Simulation summary

Compound	Space group	Theory	Remark	Total magnetic moment [μB per formula unit]
SbAsSe3	P21/c	r2SCAN	-	0.00
Pt2Co3Cu3	C222	HSE06	doubtful: the cell isn't fully relaxed; another spin order may be lower	7.26
Ta8Hg2Zn2C7	P-3m1	r2SCAN	-	0.00
Co8ZnAl7	Pm-3m	r2SCAN	-	0.00
FeIrCuZn	F-43m	PBEsol	another spin order may be lower	3.16
Cr7Ga3	C2/m	TASK	doubtful; another spin order may be lower	9.80
In7Sb24AsS48	Cm	r²SCAN+rVV10	-	0.00
CuFe5N4	P-4m2	r2SCAN	-	2.82
Mn3AlC	Pm-3m	WC	other calculations of this phase find no net moment	5.81
NiPd2Sn4	R-3m	r2SCAN	-	0.00
Ca7CoPb2O12	C2	r2SCAN	another spin order may be lower	2.99
Hf6C5S	C2/m	r2SCAN	-	0.00
LiV64Si31C32	P-6m2	r2SCAN	-	0.00
BaLu2Te4	Pnma	PBEsol	-	0.00
Ba15CdO4F24	Cm	PBE0	-	0.00
Gd2Ir15Au2	R-3m	PBE+U	another spin order may be lower	13.89